Computed values

| formula | symmetry | theory | remark | result |
|---|---|---|---|---|
| Rh7Co | I4/mmm | LDA | - | total magnetic moment 0.00 μB per formula unit |
| monoclinic Ba₂IrO₄ (barium iridium oxide) | #10 | r²SCAN | another spin order may be lower | total spin moment 1.00 μB/formula unit |
| hexagonal ReCo₃ intermetallic | #194 | WC | - | magnetic moment 0.31 μB/formula unit |
| triclinic HgV₂O₆ (mercury vanadium oxide) | #2 | r²SCAN+rVV10 | - | magnetic moment per formula unit 0.00 μB |
| cubic MnFeTi₄O₈ (manganese iron titanium oxide) | #216 | PBE | doubtful; another spin order may be lower | total spin moment per formula unit 5.60 μB |
| cubic Na₆AuTe₂F | #225 | PBE | - | total magnetic moment 0.00 μB per formula unit |
| orthorhombic BaPtAu₂ intermetallic | #63 | PBE | - | magnetic moment 0.00 μB/formula unit |
| cubic Cs₃TaSe₄ (cesium tantalum selenide) | #217 | HSEsol | - | total magnetic moment per formula unit 0.00 μB |
| tetragonal Fe₂Si (iron silicide) | #123 | vdW-DF2 | other calculations of this phase find no net moment | total magnetic moment 2.28 μB per formula unit |
| orthorhombic Cu₃SiO₄ | #67 | r²SCAN+U | - | magnetic moment per formula unit 0.00 μB |
| tetragonal Mg₂Co₅NiB₂ (magnesium cobalt nickel boride) | #127 | PBE | - | magnetic moment 2.59 μB per formula unit |
| tetragonal LiSb₂Te | #123 | r²SCAN+rVV10 | - | total magnetic moment 0.00 μB per formula unit |
| rhombohedral La₂InTe (lanthanum indium telluride) | #166 | r²SCAN+rVV10 | - | magnetic moment per formula unit 0.00 μB |
| tetragonal Zr₂SiAsPo₂ | #115 | r²SCAN | - | magnetic moment per formula unit 0.00 μB |
| tetragonal Mn₄Pd₄Pt₅ intermetallic | #87 | SCAN+rVV10 | other calculations of this phase find no net moment | magnetic moment 18.22 μB/formula unit |
| rhombohedral VInO₂ (vanadium indium oxide) | #166 | r²SCAN+D3(BJ) | another spin order may be lower | net magnetic moment per f.u. 1.85 μ_B |